{"formula": "CuScSeTe", "sg": "R3m, no. 160", "xc": "PET-OMat-S (machine-learned potential)", "unit-cell volume (hexagonal axes) [Å³]": 329.0, "number of formula units Z": 3}